Simulation summary

r²SCAN+rVV10 gives C22H22CoN8O6S2 (P-1) a band-gap shift per unit pressure of -17.2 meV/GPa, a calculated volumetric deformation potential of the energy gap of 0.20 eV, a calculated V(∂E_g^dir/∂V) of 0.20 eV, a relative change in magnetic moment per unit volumetric strain, (dM/M)/(dV/V) of -0.02 and a bulk modulus −V(∂P/∂V) of 11.6 GPa. r²SCAN shifted to the HSE06 gap gives MnGa2PuO8 (Cmmm) a calculated offset of the absorption onset above the band gap of 0.24 eV, a direct absorption edge (α = 10 μm⁻¹) of 2.97 eV, a direct absorption coefficient at 589 nm of 0.91 per μm and an ideal solar cell efficiency for a 0.5 μm thick absorber with direct absorption only of 17.0 %.